{"compound": "Na2PtH6", "space_group": "Fm-3m", "system": "V_Pt center", "method": "r2SCAN with HSE06 band edges", "zero-phonon line (ZPL) for hole capture at q = +1 [eV]": 3.41, "relaxation energy for hole capture in charge state +1 [eV]": 1.05, "emission peak energy for radiative hole capture in charge state +1 [eV]": 2.36}
{"compound": "Nd(SO4)(OH)", "space_group": "P21/c", "system": "Zr on Nd's site", "method": "r2SCAN with HSE06 band edges", "zero-phonon line (ZPL) for hole capture at q = 0 [eV]": 4.98, "relaxation energy for hole capture in charge state 0 [eV]": 1.21, "avg. phonon energy (h⁺ capture at q = 0) [meV]": 72, "ΔE_b (classical, nonradiative hole capture, q = 0) [eV]": 2.94, "emission peak energy for radiative hole capture in charge state 0 [eV]": 3.77, "luminescence band width at 300 K for capture of a hole by the defect with charge 0 [eV]": 0.74}
{"compound": "double perovskite Sr2YTaO6", "system": "Sr_Y center", "method": "r2SCAN with HSE06 band edges", "zero-phonon energy for electron capture at a centre of charge 0 [eV]": 4.41, "relaxation energy for electron capture in charge state 0 [eV]": 1.52, "mean phonon energy of the q → q − 1 electron-capture transition with q = 0 [meV]": 53, "lower bound on the HR factor for electron capture at charge 0": 28.7, "classical barrier for nonradiative electron capture in the 0 charge state [eV]": 1.36, "emission peak energy for radiative electron capture in charge state 0 [eV]": 2.88}
{"compound": "monoclinic ZrO2", "system": "Zr_i center", "method": "HSE06", "remark": "further charges may be stable", "zero-phonon line (ZPL) for hole capture at q = +3 [eV]": 2.92, "relaxation energy for hole capture in charge state +3 [eV]": 0.79, "emission peak energy for radiative hole capture in charge state +3 [eV]": 2.12, "luminescence band width at 300 K for capture of a hole by the defect with charge +3 [eV]": 0.60}